First-principles data

[r2SCAN] TaNbW3 (#107): unit-cell volume = 166.1 Å³, number of atoms in the cell = 10, volume per atom = 16.61 Å³
[MACE-MPA-0 (machine-learned potential)] Mn3FeCoGe3 (#182): unit-cell volume (Z = 2) = 208.7 Å³
[r2SCAN] LaNi4CuH6 (#156): unit-cell volume (12 atoms) = 104.5 Å³
[r2SCAN+U+rVV10] K3NaFe2O8 (#164): unit-cell volume = 209.9 Å³, number of formula units Z = 1, volume per atom = 14.99 Å³